PbSi5Ge6 in C222 | DFT-r2SCAN | volume of the unit cell (24 atoms): 544.2 Å³
AgCu<sub>2</sub>PS<sub>4</sub> in I-42m | DFT-r2SCAN | volume of the unit cell: 294.7 Å³ | number of atoms in the cell: 16
zinc-blende InSb in F-43m | PW91 | volume of the unit cell: 287.8 Å³ | number of atoms in the cell: 8
LaMoN<sub>3</sub> in Pmc2<sub>1</sub> | DFT-r2SCAN | volume of the unit cell: 133.9 Å³ | number of atoms in the cell: 10
CsZn4P3 in #123 | DFT-r2SCAN | volume of the unit cell (8 atoms): 171.4 Å³
Rh<sub>2</sub>SbTe<sub>6</sub> in R-3 | r²SCAN+rVV10 | volume of the unit cell (hexagonal axes, 54 atoms): 1420 Å³
CsPdO<sub>6</sub>I in P312 | DFT-PBEsol | volume of the unit cell: 156.4 Å³ | number of formula units Z: 1
LiMnO2 in Pmmn | r²SCAN+U | volume of the unit cell: 73.68 Å³ | number of atoms in the cell: 8 | volume per atom: 9.210 Å³
NbRu7 in Fm-3m | DFT-PBEsol | volume of the unit cell (32 atoms): 441.9 Å³ | volume per atom: 13.81 Å³
Ba3GaPO7 in P63mc | MACE-MPA-0 (machine-learned potential) | volume of the unit cell (Z = 2): 451.6 Å³ | volume per atom: 18.82 Å³
Hf4Zr3C3N4 in I4mm | DFT-PBE | volume of the unit cell: 343.7 Å³ | number of formula units Z: 2
TiHfZr<sub>7</sub> in P-6m2 | PET-OMAD-S (machine-learned potential) | volume of the unit cell (9 atoms): 192.9 Å³ | volume per atom: 21.44 Å³
Ba<sub>2</sub>YCu<sub>2</sub>InO<sub>7</sub> in P4/mmm | DFT-r2SCAN | volume of the unit cell: 184.2 Å³ | number of formula units Z: 1 | volume per atom: 14.17 Å³
U2Cu2As3O in P4/nmm | r²SCAN+rVV10 | volume of the unit cell (Z = 2): 275.8 Å³ | volume per atom: 17.24 Å³
MgAsBr<sub>2</sub> in P-3m1 | r²SCAN+rVV10 | volume of the unit cell: 210.6 Å³ | number of formula units Z: 2 | volume per atom: 26.32 Å³
AlCr(BO<sub>3</sub>)<sub>2</sub> in R-3 | DFT-PBE | volume of the unit cell (hexagonal axes, 30 atoms): 255.3 Å³ | volume per atom: 8.510 Å³